Computed values

Compound & Space group & Theory & Result \\
\hline
yttrium bismuth oxide (YBiO$_{4}$) & P2/c, No. 13 & r²SCAN shifted to the HSE06 gap & long-wavelength refractive index 2.25; optical dielectric constant 5.07; RI at 589 nm 2.44; long-wavelength birefringence 0.115; optical birefringence at 589 nm 0.136; direct-transition absorption onset at α = 1 × 10⁴ cm⁻¹ 2.27 eV \\
AgAu$_{4}$Sn intermetallic & C2/m, No. 12 & r²SCAN & PDOS(E$_{F}$) of silver 4d orbitals per eV per atom of Ag 0.045; PDOS(E$_{F}$) of gold 5d orbitals per eV per atom of Au 0.064; PDOS(E$_{F}$) of tin 5s orbitals per eV per atom of Sn 0.065; PDOS(E$_{F}$) of tin 5p orbitals per eV per atom of Sn 0.36 \\